Compound	Symmetry	System	Theory	Remark	Result
BaEuCu₂S₂F₂	P4mm, No. 99	-	DFT (r2SCAN)	-	enthalpy of formation -2.26 eV/atom
La₂Pd₂O₇ (lanthanum palladium oxide)	Fd-3m, No. 227	-	DFT (r2SCAN)	-	hydrostatic pressure coefficient of the energy gap 8.2 meV/GPa; calculated dE_g/d ln V -1.45 eV; calculated direct-gap volume deformation potential a_V -2.15 eV; hydrostatic bulk modulus 178 GPa
Cd₂ZnSeTe₂	I-4m2, No. 119	(100) surface, slab thickness = 8.8 Å	DFT (PBEsol)	-	surface energy σ 0.30 J/m²
Cu₅Zn intermetallic	C2/m, No. 12	-	DFT (r2SCAN)	-	elastic stiffness constant C11 227 GPa; elastic stiffness constant C12 137 GPa; elastic stiffness constant C13 97.0 GPa; elastic stiffness constant C22 189 GPa; elastic stiffness constant C23 136 GPa; elastic stiffness constant C33 226 GPa
PtAg3	Pm-3m	-	DFT (r2SCAN)	-	dω_max/dP 3.4 cm-1/GPa; Grüneisen parameter of the highest-frequency mode 2.65; minimum mode Grüneisen parameter γ_min (ω ≥ 50 cm-1) 2.4; bulk modulus (K) 136 GPa
MgPd₄Ga₃ intermetallic	R3, No. 146	-	DFT (r2SCAN)	-	width of the energy range where the principal components of Re ε differ in sign 0.00 eV; absorptive part ε_2 of the interband dielectric function averaged from 800 to 2500 nm 31
LiPbMnO₄ (lithium lead manganese oxide)	Imma, No. 74	-	r2SCAN+U	-	occupation n_6s per Pb atom 0.9; normalized first moment of the occupied Pb 6s projected density of states about the VBM -7.70 eV; occupation n_6p per Pb atom 0.9; normalized first moment of the occupied Pb 6p projected density of states about the VBM -4.21 eV; occupation n_3d per Mn atom 4.9; normalized first moment of the occupied Mn 3d projected density of states about the VBM -3.65 eV
monoclinic BIT	-	-	DFT (r2SCAN)	signs depend on the cell's orientation	linear EO (Pockels) coefficient r53 1.87 pm/V; linear EO (Pockels) coefficient r31 1.62 pm/V; linear EO (Pockels) coefficient r21 -0.31 pm/V; linear EO (Pockels) coefficient r11 -0.15 pm/V